- cubic TiTc2Si (space group Fm-3m): r²SCAN net magnetic moment 0.00 μB per formula unit
- orthorhombic Rb2Te3 (space group Pnma): HSEsol net magnetic moment 0.00 μB per formula unit